DFT results

HSE run on BiP9 [P21/c] finished: E_f = 0.0 eV atom⁻¹
r²SCAN+U run on Li4Mn5O10 [P-1] finished: E_f = -2.1 eV atom⁻¹
r²SCAN run on cesium lithium chromium hydride (Cs2LiCrH6) [P-3m1] finished: E_f = -0.3 eV atom⁻¹
GGA-PBEsol run on Fe8Co4SiGe3 [P-43m] finished: E_f = -0.3 eV atom⁻¹
r²SCAN-L run on yttrium boride (YB12) [Fm-3m] finished: E_f = -0.3 eV atom⁻¹
r²SCAN+rVV10 run on rubidium gold iodide (RbAuI2) [R-3m] finished: E_f = -0.7 eV atom⁻¹
r²SCAN run on Na3Sc3TeS8 [R-3m] finished: E_f = -1.6 eV atom⁻¹
r²SCAN run on Ca-Zr-Pt-Ga compound CaZrPt2Ga2 [P-3m1] finished: E_f = -1.0 eV atom⁻¹